Calculated properties

Q: What does r2SCAN with HSE06 band edges give for Ga on Na's site in Na2Ga2GeO6 (C2/m) (remark: further charges may be stable)?
A: The zero phonon line (hole capture at charge 0) is 3.05 eV, the relaxation energy (hole capture at charge 0) is 1.18 eV, the mean phonon energy (hole capture at charge 0) is 57 meV, the lower bound on the Huang Rhys factor (hole capture at charge 0) is 20.5, the classical barrier to nonradiative capture (hole capture at charge 0) is 0.75 eV and the emission peak if radiative (hole capture at charge 0) is 1.88 eV.

Q: What does r2SCAN with HSE06 band edges give for a F-on-S substitution in CuLaOS (P4/nmm)?
A: The zero phonon line (electron capture at charge 0) is 1.74 eV, the relaxation energy (electron capture at charge 0) is 1.02 eV, the mean phonon energy (electron capture at charge 0) is 16 meV, the lower bound on the Huang Rhys factor (electron capture at charge 0) is 62.4, the classical barrier to nonradiative capture (electron capture at charge 0) is 0.13 eV and the emission peak if radiative (electron capture at charge 0) is 0.72 eV.

Q: What does r2SCAN+rVV10 with HSE06 band edges give for an In interstitial in AsIn3Se6 (P-1) (remark: further charges may be stable)?
A: The zero phonon line (hole capture at charge +2) is 1.14 eV, the relaxation energy (hole capture at charge +2) is 0.36 eV, the mean phonon energy (hole capture at charge +2) is 18 meV, the lower bound on the Huang Rhys factor (hole capture at charge +2) is 20.2, the classical barrier to nonradiative capture (hole capture at charge +2) is 0.41 eV and the emission peak if radiative (hole capture at charge +2) is 0.78 eV.

Q: What does r2SCAN+rVV10 with HSE06 band edges give for Se on Hg's site in MgHg3Se4 (P-43m)?
A: The zero phonon line (electron capture at charge +1) is 0.41 eV, the relaxation energy (electron capture at charge +1) is 0.56 eV, the mean phonon energy (electron capture at charge +1) is 18 meV and the classical barrier to nonradiative capture (electron capture at charge +1) is 0.01 eV.

Q: What does r2SCAN+rVV10 with HSE06 band edges give for an In vacancy defect in AlInTe3 (Cc)?
A: The zero phonon line (hole capture at charge -2) is 1.00 eV, the relaxation energy (hole capture at charge -2) is 0.45 eV, the mean phonon energy (hole capture at charge -2) is 9 meV, the lower bound on the Huang Rhys factor (hole capture at charge -2) is 49.8, the classical barrier to nonradiative capture (hole capture at charge -2) is 0.17 eV and the emission peak if radiative (hole capture at charge -2) is 0.55 eV.

Q: What does r2SCAN with HSE06 band edges give for a Si vacancy defect in CN4Si2 (Aea2)?
A: The zero phonon line (hole capture at charge -1) is 2.92 eV, the relaxation energy (hole capture at charge -1) is 1.05 eV, the mean phonon energy (hole capture at charge -1) is 94 meV, the classical barrier to nonradiative capture (hole capture at charge -1) is 0.84 eV, the emission peak if radiative (hole capture at charge -1) is 1.87 eV and the emission width at 300 K (hole capture at charge -1) is 0.76 eV.

Task: estimate the r2SCAN with HSE06 band edges result for antisite Bi on the Mo sublattice in BiCs5Mo4O16 (C2/c) (at (0.21, 0.31, 0.64), Wyckoff 8f).
Answer: zero phonon line (electron capture at charge 0) 2.97 eV, relaxation energy (electron capture at charge 0) 2.04 eV, emission peak if radiative (electron capture at charge 0) 0.93 eV and emission width at 300 K (electron capture at charge 0) 0.89 eV

Task: estimate the r2SCAN with HSE06 band edges result for the H interstitial in BaPt2S3 (P4_12_12).
Answer: zero phonon line (hole capture at charge 0) 1.25 eV and relaxation energy (hole capture at charge 0) 0.81 eV